Computed values

Within r2SCAN, harmonic, SrY2Zr6N9 (C2/m) (element: Sr) is found to have a one-dimensional root-mean-square displacement of strontium at 298 K from r2SCAN of 0.056 Å.